DFT results

Within r2SCAN+rVV10, tetragonal NH4AgMoS4 in I-4 is found to have a V_zz(N) of 0.01 ×10²¹ V/m², a N-site field-gradient asymmetry parameter of 0.00, a size of the N NMR quadrupolar coupling C_Q of 0.0050 MHz, a highest nuclear quadrupole resonance frequency of nitrogen of 0.0037 MHz, a V_zz(H) of 3.05 ×10²¹ V/m² and a H-site field-gradient asymmetry parameter of 0.01.

LaNiGe in P-6m2 was studied in optPBE-vdW, where its N(E) within ~0.2 eV of E_F equals 0.953 states/eV per atom and its mean Fermi velocity ⟨v_F⟩ equals 2.872 10⁵ m/s.

Electrons in LaAlWO6 in P312 was studied in r2SCAN + SOC, where its highest power factor normalised by the relaxation time at room temperature equals 4.6 ×10¹⁰ W/(m K² s), its highest power factor normalised by the relaxation time at 600 K equals 11 ×10¹⁰ W/(m K² s) and its highest power factor normalised by the relaxation time at 900 K equals 15 ×10¹⁰ W/(m K² s).

rhombohedral ordered In0.625Al0.375P0.5Sb0.5 in R3m was studied in BEEF-vdW, where its cell volume per atom equals 29.3 A^3/atom.

rhombohedral ordered CdS0.4Se0.4Te0.2 in R3m was studied in DFT (PBEsol), where its frequency of the lowest Γ-point optical mode (negative values denote imaginary frequencies) equals 39.08 1/cm.

Within r2SCAN meta-GGA, CaGa2O4 in Ama2 is found to have a P_s of 111 μC/cm2, an upper bound on the polarization switching barrier of 271 meV/atom, a potential-well depth of the polar phase (upper limit) of 271 meV/atom, an upper limit of the intrinsic coercive field of 54.2 MV/cm and a nonpolar reference energy per atom above the polar state of 271 meV/atom.

Within r2SCAN with HSE06 band edges, La on Sr's site in SrSnS3 in Pnma is found to have an E(+1/0) - E_VBM of 1.58 eV and an E_CBM - E(+1/0) of 0.03 eV.

Within r2SCAN + SOC, FeIr in R-3m is found to have a MCA constant of 14.3 MJ/m³ and a magnetocrystalline anisotropy (MCA) of 2.4 meV per magnetic atom.

orthorhombic Ca2Ga2Se2S3 in Pbca was studied in r2SCAN meta-GGA, where its G-modulus equals 16 GPa and its elastic modulus equals 42 GPa.

FeRuS2 in P-4m2 was studied in r2SCAN+rVV10, where its formation energy from the elements equals -0.36 eV atom⁻¹.

rhombohedral BaPtF in R-3m was studied in r2SCAN + SOC (remark: The undoped crystal's own electrons and holes change the coefficient by 10 μV/K or more up to 10¹⁹ per cm³ at 600 K and up to 10²⁰ at 900 K, and the second set's often at heavier doping and lower temperature too. Those values, of which some even have their sign reversed, hang on the gap, and on giving electrons and holes the same relaxation time. r2SCAN usually makes a gap too narrow. HSE06 gives these bands a gap of 0.75 eV), where its intrinsic electrical conductivity divided by the relaxation time at room temperature equals 0.00041 ×10¹⁸ per Ω m s, its intrinsic electrical conductivity divided by the relaxation time at 600 K equals 0.11 ×10¹⁸ per Ω m s and its intrinsic electrical conductivity divided by the relaxation time at 900 K equals 0.84 ×10¹⁸ per Ω m s.

Within r2SCAN+rVV10, the Sr(111)/W-terminated tungsten carbide-type WC(0001) interface is found to have a separation work of 1.97 J m⁻², an interfacial work of adhesion (bounded above by 2γ of the metal) of 0.859 J m⁻², a contact angle θ of 0 degrees and a vertical distance across the interface of 3.00 Å.

Ca2Pd3AgGa4 in P-4m2 (+1% biaxial strain in the (001) plane) was studied in mBEEF, where its N(E) within ~0.2 eV of E_F equals 0.520 states/eV per atom.

La3Mg2Sn in Cmmm was studied in r2SCAN meta-GGA (remark: metallic, and in good metals electrons carry most of the heat), where its bulk modulus divided by modulus of rigidity equals 2.08, its longitudinal speed of sound equals 3.55 km/s, its shear wave velocity equals 1.92 km/s, its Debye sound velocity v_D equals 2.14 km/s, its Debye temperature T_D equals 203 K and its κ_L,min equals 0.41 W m-1 K-1.

Within r2SCAN+rVV10 with HSE06 band edges, Fe on Ca's site in anti-Ruddlesden-Popper Ca4Sb2O in I4/mmm (site 4c at 0 0.5 0, in the growth that favours it most) is found to have a formation energy at the VBM for charge state +1 of 1.45 eV, a formation energy at the VBM for charge state 0 of 1.33 eV and a formation energy at the VBM for charge state -1 of 2.57 eV.

monoclinic Cr2(PO4)(P2O7) in C2/c was studied in r2SCAN+U, where its Cr root mean square displacement (1D RMSD) at 298 K equals 0.062 Å, its P root mean square displacement (1D RMSD) at 298 K equals 0.064 Å and its O root mean square displacement (1D RMSD) at 298 K equals 0.091 Å.